formula	symmetry	theory	result
potassium plumbite	P-1	r²SCAN	elastic stiffness C44 12.1 GPa; elastic stiffness C55 15.8 GPa; elastic stiffness C66 13.5 GPa; elastic stiffness C14 -1.5 GPa; elastic stiffness C15 1.5 GPa; elastic stiffness C16 -2.2 GPa
SrMg2InSn	I4mm	r²SCAN	elastic stiffness C11 74.2 GPa; elastic stiffness C12 23.6 GPa; elastic stiffness C13 22.1 GPa; elastic stiffness C33 91.1 GPa; elastic stiffness C44 33.9 GPa; elastic stiffness C66 24.6 GPa
YSc5S6	C2/m	r²SCAN	elastic stiffness C11 176 GPa; elastic stiffness C12 56.1 GPa; elastic stiffness C13 80.6 GPa; elastic stiffness C22 178 GPa; elastic stiffness C23 80.4 GPa; elastic stiffness C33 152 GPa
Ba6AlSb2	P-62m	r2SCAN+rVV10	elastic stiffness C11 30.6 GPa; elastic stiffness C12 26.7 GPa; elastic stiffness C13 12.6 GPa; elastic stiffness C33 38.3 GPa; elastic stiffness C44 17.0 GPa
NaYbP2S6	P-1	r²SCAN	elastic stiffness C11 46.0 GPa; elastic stiffness C12 13.4 GPa; elastic stiffness C13 18.9 GPa; elastic stiffness C22 47.9 GPa; elastic stiffness C23 20.9 GPa; elastic stiffness C33 45.5 GPa
Ca3Ni2Si4O14	C2/c	r2SCAN+U	elastic stiffness C46 3.0 GPa
ordered Mg0.25Zn0.75S	P-43m	r²SCAN	elastic stiffness C11 97.5 GPa; elastic stiffness C12 60.9 GPa; elastic stiffness C44 42.9 GPa
Ca13Nb3Si8O36	P1	r²SCAN	elastic stiffness C45 0.8 GPa; elastic stiffness C46 2.6 GPa; elastic stiffness C56 -0.2 GPa
Ca3RhC4	C2/m	r²SCAN	elastic stiffness C11 225 GPa; elastic stiffness C12 8.5 GPa; elastic stiffness C13 46.4 GPa; elastic stiffness C22 128 GPa; elastic stiffness C23 47.6 GPa; elastic stiffness C33 111 GPa
Sc2Cu2Zn	Immm	r²SCAN	elastic stiffness C11 141 GPa; elastic stiffness C12 87.0 GPa; elastic stiffness C13 80.5 GPa; elastic stiffness C22 128 GPa; elastic stiffness C23 78.9 GPa; elastic stiffness C33 118 GPa
Pb(AsF6)F	P-1	r2SCAN+rVV10	elastic stiffness C24 -10.3 GPa; elastic stiffness C25 1.2 GPa; elastic stiffness C26 3.6 GPa; elastic stiffness C34 -2.2 GPa; elastic stiffness C35 -7.1 GPa; elastic stiffness C36 1.6 GPa
cerium(IV) silicate	I4_1/amd	r²SCAN	elastic stiffness C11 290 GPa; elastic stiffness C12 50.9 GPa; elastic stiffness C13 124 GPa; elastic stiffness C33 372 GPa; elastic stiffness C44 65.9 GPa; elastic stiffness C66 19.5 GPa
ScMnCo2C	P4/mmm	r²SCAN	elastic stiffness C11 278 GPa; elastic stiffness C12 87.3 GPa; elastic stiffness C13 35.9 GPa; elastic stiffness C33 330 GPa; elastic stiffness C44 49.1 GPa; elastic stiffness C66 91.1 GPa
TaW8Mo3	C2/m	r²SCAN	elastic stiffness C11 521 GPa; elastic stiffness C12 185 GPa; elastic stiffness C13 186 GPa; elastic stiffness C22 482 GPa; elastic stiffness C23 225 GPa; elastic stiffness C33 482 GPa
sodium silicide	C2/c	r²SCAN	elastic stiffness C44 16.0 GPa; elastic stiffness C55 17.7 GPa; elastic stiffness C66 9.4 GPa; elastic stiffness C15 9.6 GPa; elastic stiffness C25 7.1 GPa; elastic stiffness C35 -1.1 GPa
Sc4C2As	Cmcm	r²SCAN	elastic stiffness C44 76.2 GPa; elastic stiffness C55 92.8 GPa; elastic stiffness C66 96.6 GPa
Sc2CoZnC	P4/mmm	r²SCAN	elastic stiffness C11 255 GPa; elastic stiffness C12 28.1 GPa; elastic stiffness C13 50.7 GPa; elastic stiffness C33 321 GPa; elastic stiffness C44 65.6 GPa; elastic stiffness C66 41.4 GPa
Ba2Cu(BO3)2	C2/m	r²SCAN	elastic stiffness C11 70.4 GPa; elastic stiffness C12 56.3 GPa; elastic stiffness C13 42.2 GPa; elastic stiffness C22 278 GPa; elastic stiffness C23 63.6 GPa; elastic stiffness C33 131 GPa
MgSeF6	P2_1/c	r²SCAN	elastic stiffness C46 -0.1 GPa
Y4Ni2C5	Pmm2	r²SCAN	elastic stiffness C11 225 GPa; elastic stiffness C12 81.2 GPa; elastic stiffness C13 72.1 GPa; elastic stiffness C22 258 GPa; elastic stiffness C23 73.5 GPa; elastic stiffness C33 324 GPa
Na2AsH	I4mm	r²SCAN	elastic stiffness C11 48.8 GPa; elastic stiffness C12 8.0 GPa; elastic stiffness C13 9.1 GPa; elastic stiffness C33 40.1 GPa; elastic stiffness C44 7.2 GPa; elastic stiffness C66 11.4 GPa
C28H30MnN6O8S2	P-1	r2SCAN+rVV10	elastic stiffness C45 -0.5 GPa; elastic stiffness C46 1.4 GPa; elastic stiffness C56 0.5 GPa
C15H17AgN2O2S	P-1	r2SCAN+rVV10	elastic stiffness C11 33.6 GPa; elastic stiffness C12 7.7 GPa; elastic stiffness C13 7.3 GPa; elastic stiffness C22 26.0 GPa; elastic stiffness C23 9.0 GPa; elastic stiffness C33 16.9 GPa
Bi2MgMnO6	P2_1/c	r2SCAN+U	elastic stiffness C46 -0.8 GPa